Simulation summary

We ran DFT (r2SCAN) on the 119Sn Mössbauer spectrum of Sr2Zn3InSn4 (P-4m2) and found that its mean isomer shift against CaSnO3 or SnO2 is 2.06 mm/s. We ran r²SCAN+rVV10 on a-Si0.256C0.744:H (14 at.% H, 2.324 g/cm3) (remark: a learned potential made the glass) and found that its pressure is 2.5 GPa. We ran BEEF-vdW on the FePd8 (110) surface (I4/mmm) (11.6 Å thin film) and found that its magnetic moment is 0.64 μB per atom. We ran DFT (r2SCAN) on Ti2RuPd (P4/mmm) and found that its permittivity at 633 nm (ε1) is 11 and its permittivity at 633 nm (ε2) is 17. When In2TiO5 (Pnma) is calculated with r²SCAN+rVV10, the density is 6.29 g/cm³, the energy above competing phases is -4 meV/atom and the cohesive energy is 5.52 eV/atom. When it is measured, the density is 6280 kg/m³, or 6.28 g/cm³. When a H interstitial defect (H_{i}) in BaGe4O9 (P321) (optimal growth conditions for forming the defect) is calculated with r²SCAN with HSE06 band edges (remark: further charges may be stable), the formation energy with Fermi level in mid gap is 0.18 eV. When Th2Ni17-type Y2Fe17 is calculated with DFT (r2SCAN), the electrons per atom (filled shells, Y 4d) is 2.4, the band centre from the Fermi level (filled shells, Y 4d) is -2.14 eV, the electrons per atom (filled shells, Fe 3d) is 6.8 and the band centre from the Fermi level (filled shells, Fe 3d) is -2.39 eV. We ran DFT (r2SCAN) on BiRh2O5 (Cmcm) and found that its calculated band gap with spin-orbit coupling is 0.00 eV.